Computed values

PBEsol on HSE06 bands gives electrons in the conduction band of GaS (gallium(II) sulfide) [R-3m, #166] (remark: Along at least one direction, the mobility isn't converged) an effective density of states (300 K) of 4.3 ×10¹⁹ per cm³, a S (model, 1e18 cm⁻³, 300 K) of -490 uV/K, a modelled peak thermoelectric power factor at 300 K of 21 μW/(cm K²), an ε∞ of 5.80, an εs of 8.1 and a highest phonon energy ħω_max of 46 meV.